With DFT-r2SCAN, we obtain for CuPt3Pd3Co4Fe (space group #6) (remark: another spin order may be lower) a total spin moment of 13.69 μB/formula unit. With r2SCAN+U, we obtain for chromic arsenate (space group #74) a total spin moment of 1.00 μB/formula unit. With DFT-HSE06, we obtain for K6O9S2 (space group #225) a total spin moment of 0.00 μB/formula unit. Calculations on tetragonal chromium monoboride with DFT-r2SCAN (remark: the magnetic order is undecided) yield a total spin moment of 0.00 μB/formula unit. Calculations on TiKSe2 (space group #15) with DFT-HSE06 (remark: another spin order may be lower) yield a total spin moment of 1.0 μB/formula unit. With DFT-r2SCAN, we obtain for PtPdFe (space group #44) a total spin moment of 3.9 μB/formula unit. Calculations on Cr2As (space group #225) with DFT-HSE06 (remark: not the ground state) yield a total spin moment of 6.80 μB/formula unit. Calculations on Sn2VTiS8 (space group #164) with DFT-r2SCAN (remark: another spin order may be lower) yield a total spin moment of 1.00 μB/formula unit. Calculations on W10Se19 (space group #44) with r2SCAN+rVV10 yield a total spin moment of 0.00 μB/formula unit. Calculations on petedunnite (ZnCaSi2O6) with DFT-r2SCAN yield a total spin moment of 0.00 μB/formula unit. Calculations on Zr3CsF13 (space group #186) with r2SCAN+rVV10 yield a total spin moment of 0.00 μB/formula unit. With r2SCAN+rVV10, we obtain for In4P6S18 (space group #14) a total spin moment of 0.00 μB/formula unit.